Computed values

SrAlF5 in P21/c, Y on Sr's site, site 4e at 0.26 0.72 0.54 / DFT-HSE06 / (+/0) donor level above the valence band 8.89 eV / (+/0) donor level below the conduction band 0.92 eV / (0/−) acceptor level above the valence band 9.68 eV / (0/−) acceptor level below the conduction band 0.14 eV
C$_{14}$H$_{16}$N$_2$O$_6$S$_2$ in P2$_1$/c / r2SCAN+rVV10 shifted to the HSE06 gap / photon energy hν at the 1 per micron onset of direct absorption 3.27 eV / calculated absorption edge offset above E$_g$ 0.16 eV / photon energy hν at the 10 per micron onset of direct absorption 4.44 eV / 589 nm absorption coefficient due to k-conserving transitions 0.00 per μm / maximum theoretical PV efficiency for a 0.5-micrometer-thick absorber (direct absorption only) 0.6 %
indium phosphide / GW (G0W0@r2SCAN) / calculated band gap 1.45 eV; vs observed: band gap = 1.3 eV (p-type)
α-SnO in P4/nmm, sheet, 3 layers / DFT (LDA) / cleavage energy E$_{cl}$ 0.50 J/m^2
Ca$_2$MgTaO$_6$ in P2$_1$/c / DFT-r2SCAN / NN Ta–O separation 1.98 angstrom / NN Mg–O separation 2.06 angstrom / NN Ca–O separation 2.34 angstrom
Cs$_4$CdNi$_3$F$_{12}$ in R$\bar{3}$m / r2SCAN+U shifted to the HSE06 gap / real part of the refractive index at 589 nm with the electric field perpendicular to c 1.58 / n (E ∥ c, λ = 589 nm) 1.59
Sc$_9$Al$_3$O$_2$ in P$\bar{3}$m1 / DFT-r2SCAN / density of electronic states at ε$_F$ 0.62 per eV per atom
a-La$_2$O$_3$, C substitutional on O / DFT-HSE06 (remark: this method missed its lab check; a learned potential made the glass) / standard deviation over sites of the vertical charge transition level above the VBM, charge -2 to -1 0.12 eV
Cu$_3$Ta$_7$O$_{19}$ in P6$_3$/m / DFT-r2SCAN / calculated density 8.61 g/cm^3 / signed distance to the hull of all other phases (positive above) 20 meV atom⁻¹ / E$_{coh}$ 6.86 eV per atom
Ga2Te5 in Cc / r2SCAN+rVV10 / layer thickness between outermost atomic planes 4.08 angstrom / layer-to-layer distance in the crystal 6.77 angstrom / closest interlayer contact distance 3.77 angstrom
TaNbRhAu in P4mm / DFT-r2SCAN (remark: elastically unstable) / elastic constant C$_{11}$ 229 GPa / elastic constant C$_{12}$ 253 GPa / elastic constant C$_{13}$ 179 GPa / elastic constant C$_{33}$ 228 GPa / elastic constant C$_{44}$ 109 GPa / elastic constant C$_{66}$ 88.0 GPa
Cu3Ta4O12 in Im-3 / r2SCAN+U / shear modulus G 100 GPa / Young's modulus of elasticity 261 GPa